Computed values

r²SCAN predicts that a neutral vacant O site in tetragonal barium lanthanum copper oxide (BaLa2Cu2O7) [I4/mmm] has a vacancy-induced change in total magnetic moment of 0.00 μB.